DFT results

Compound; Space group; System; Theory; Remark; Result
Ga5P2AsSb2; #44; (100) slab, 8.1 Å film; WC; -; surface ionization potential (IP) 4.59 eV
PtGeO4; #12; at 600 K; r²SCAN+rVV10; -; "100 × F_cubic/F_harmonic at classical thermal displacements 16; four-phonon scattering as a percentage of all scattering of heat-carrying phonons 6; percentage contribution of tunneling to thermal conductivity 1"
CaAl4S7; #31; Al_S, site 4b at 0.24 0.82 0.35; DD-RSH-CAM; further charges may be stable; "(3+/+) thermodynamic transition level above the valence band edge 2.53 eV; (3+/+) thermodynamic transition level below the conduction band edge 2.96 eV; (+/-) thermodynamic transition level above the valence band edge 3.36 eV; (+/-) thermodynamic transition level below the conduction band edge 2.14 eV; (-/3-) thermodynamic transition level above the valence band edge 4.68 eV; (-/3-) thermodynamic transition level below the conduction band edge 0.81 eV"
YAuAl; #189; -; r²SCAN; -; "shear modulus 46.5 GPa; Young's modulus of elasticity 121 GPa; Poisson's ratio 0.30; crystal density 8.32 g cm⁻³; bulk modulus 101 GPa; A^U 0.80"
Ag3AsS4; #31; +6.75% shear strain between [100] and [010]; r²SCAN50; -; calculated band gap 4.36 eV
Mg7Ga; #187; (0001) slab; RPBE; -; RPBE ΔE_ads(*H) -0.06 eV
Cs8Rb9O4; #147; wavelength: 633, thickness: 10; r²SCAN; -; "CIELAB red–green component 13; colour coordinate b* 43; C* value in CIELAB colour space 45; planar-surface αs 52 %; T_vis (daylight, 10 nm thick film) 90 %; photon-energy span of the hyperbolic band 0.11 eV"
weberite-type La3NbO7; #62; +2.4% biaxial strain in the (100) plane, other dimensions held; evGW0@r²SCAN; -; calculated lowest direct bandgap 5.075 eV
YCo2P2; #139; -0.8% biaxial strain in the (100) plane; r²SCAN; -; "average DOS within approximately ±0.2 eV of the Fermi level 0.313 states/eV per atom; DOS spin polarization near EF 4.51 %; largest local spin magnetic moment μ_spin 0.848 μB; strain energy 1.879 meV/atom; average in-plane normal stress (+ tensile, − compressive) -2.768 GPa"
Cu4TiS4; #121; -; HSE06; -; formation enthalpy -0.76 eV atom⁻¹
NaAg3ZrSe4; #215; -; BLYP; -; "harmonic average of the effective mass of holes over crystal directions 0.740 m₀; shear modulus (VRH average) 10.76 GPa; isotropic Young's modulus in the Voigt–Reuss–Hill (VRH) scheme 28.00 GPa; C11 41.90 GPa; C12 14.36 GPa; C44 9.11 GPa"
FeSn; Pmma; -; r²SCAN; -; "number of 3d electrons per iron atom in filled states 6.8; mean energy of the filled iron 3d states measured from the Fermi level -2.68 eV; number of 5s electrons per tin atom in filled states 1.6; mean energy of the filled tin 5s states measured from the Fermi level -7.15 eV; number of 5p electrons per tin atom in filled states 2.7; mean energy of the filled tin 5p states measured from the Fermi level -3.34 eV"
Ca3In2N3; #139; (001) slab; r²SCAN; -; E_vac − EF 4.98 eV
CsPbAsO4; #11; self-trapped hole polaron; r²SCAN; -; "self-trapping energy 0.84 eV; level energy relative to the VBM (E − E_VBM) 2.18 eV; distortion energy E_dist 1.34 eV; hopping activation energy Ea 0.29 eV"
Rb5Np2O8(O2)2; C2/m; -; r²SCAN; -; "spontaneous magnetization 0.031 T; Fermi-level spin polarization -92 %"
Ca2AgAl7; #99; -; r²SCAN; -; "ε″ (interband, 3 eV) 21; ε″ (interband, 5 eV) 3.8"